Formula & Symmetry & Theory & Remark & Result \\
\hline
SrCoGaO$_{6}$ & P312, No. 149 & r²SCAN & - & conventional cell volume (9 atoms) 116.9 Å³ \\
Ba$_{2}$ZnTeO$_{6}$ & R$\bar{3}$m, No. 166 & r2SCAN+rVV10 & - & volume of the conventional unit cell (hexagonal axes, Z = 6) 836.4 Å³; volume per atom 13.94 Å³ \\
SiSn & P6$_{3}$mc, No. 186 & PET-MAD-S 1.6 (machine-learned potential) & - & volume of the conventional unit cell 109.6 Å³; number of formula units Z 2; volume per atom 27.40 Å³ \\
CsLiZnF4 & P4/mmm & PET-OMat-S (machine-learned potential) & - & volume of the conventional unit cell 121.4 Å³; number of atoms in the cell 7 \\
Sn3Si & R3m & SevenNet-l3i5 (machine-learned potential) & - & volume of the unit cell (hexagonal axes) 381.1 Å³; number of formula units Z 3; volume per atom 31.76 Å³ \\
NbV$_{2}$Sn & Ama2, No. 40 & PET-MAD-S 1.6 (machine-learned potential) & - & volume of the conventional unit cell 259.5 Å³; number of formula units Z 4; volume per atom 16.22 Å³ \\
D022 vanadium trialuminide & - & LAK & - & cell volume 116.9 Å³; number of formula units Z 2; volume per atom 14.61 Å³ \\
YCo$_{2}$Ge$_{2}$ & I4/mmm, No. 139 & PBE & - & cell volume V (10 atoms) 159.3 Å³ \\
MgCdGa$_{4}$O$_{8}$ & F$\bar{4}$3m, No. 216 & PET-MAD-S 1.6 (machine-learned potential) & - & cell volume 611.6 Å³; number of formula units Z 4; volume per atom 10.92 Å³ \\
YHfZr & P3m1, No. 156 & PBEsol & - & unit cell volume 72.70 Å³; number of formula units Z 1; volume per atom 24.23 Å³ \\
Li$_{2}$CrBr$_{5}$ & Cm, No. 8 & PBEsol & - & volume of the unit cell 415.0 Å³; number of formula units Z 2 \\
Ti$_{2}$Ni$_{3}$Zn & P4/mmm, No. 123 & r²SCAN & - & volume of the unit cell 76.92 Å³; number of atoms in the cell 6 \\
Be$_{2}$Ge$_{2}$AsP$_{3}$ & C2, No. 5 & HSE06 & - & volume of the conventional unit cell 287.0 Å³; number of formula units Z 2 \\
S & I4/mmm & r2SCAN+D3(BJ) & - & volume of the conventional unit cell 88.21 Å³; number of atoms in the cell 4; volume per atom 22.05 Å³ \\
Al$_{2}$SSe$_{2}$ & Cm, No. 8 & SevenNet-0 (machine-learned potential) & - & unit cell volume (10 atoms) 246.6 Å³ \\
In$_{3}$Se$_{2}$S$_{2}$ & P$\bar{1}$, No. 2 & PBEsol & - & unit-cell volume 163.6 Å³; number of atoms in the cell 7 \\
PdNi2Sn4 & C2/m & PBEsol & - & volume of the unit cell (14 atoms) 257.9 Å³ \\
Sn5C3Si2 & Imm2 & PET-MAD-S 1.6 (machine-learned potential) & - & volume of the unit cell (Z = 2) 410.8 Å³ \\
Ba$_{4}$Sr$_{3}$O$_{2}$(O$_{2}$)$_{5}$ & C2/m, No. 12 & HSE06 & - & unit cell volume 644.1 Å³; number of formula units Z 2 \\
Cu$_{3}$Se$_{2}$ & P$\bar{4}$2$_{1}$m, No. 113 & rev-vdW-DF2 & - & cell volume (Z = 2) 175.4 Å³ \\
Sm$_{3}$Ni$_{3}$Sb$_{4}$ & I$\bar{4}$3d, No. 220 & r²SCAN & - & unit cell volume (40 atoms) 876.4 Å³ \\
SnSi4Se2S4 & I-4m2 & r²SCAN & - & cell volume 635.1 Å³; number of atoms in the cell 22 \\
Nb$_{2}$NiPtSi$_{4}$ & P$\bar{4}$m2, No. 115 & SOGGA & - & volume of the unit cell 112.7 Å³; number of formula units Z 1 \\
BeCa$_{3}$O$_{4}$ & I$\bar{4}$2m, No. 121 & MACE-MPA-0 (machine-learned potential) & doubtful: it relaxed to a cell whose proportions differ from the given one's by over 8% & unit cell volume 222.3 Å³; number of atoms in the cell 16 \\